First-principles data

Q: What does r²SCAN give for orthorhombic C2 N2 Pt1 Zn1 (Cmcm)?
A: The net moment m per formula unit is 0.00 μ_B.

Q: What does r²SCAN give for tetragonal Cu1 In1 Pt2 (I4/mmm)?
A: The net moment m per formula unit is 0.00 μ_B.

Q: What does GGA-PBE give for rhombohedral Sb4 Te3 (R-3m)?
A: The net moment m per formula unit is 0.00 μ_B.

Q: What does PBE+U give for monoclinic Cr1 Mn2 O7 S1 (P21) (remark: another spin order may be lower)?
A: The net moment m per formula unit is 5.00 μ_B.

Task: estimate the r2SCAN+U+rVV10 result for tetragonal Br5 Mn1 Rb3 (I4/mcm) (remark: the magnetic order is undecided).
Answer: net moment m per formula unit 0.00 μ_B

Q: What does r²SCAN give for orthorhombic N3 Sc2 Ti1 (Immm)?
A: The net moment m per formula unit is 0.00 μ_B.

Task: estimate the r2SCAN+rVV10 result for monoclinic Fe2 Hf1 Se4 (C2/m).
Answer: net moment m per formula unit 0.00 μ_B

Task: estimate the r²SCAN result for monoclinic Ba2 H5 Ir1 (Cc).
Answer: net moment m per formula unit 0.00 μ_B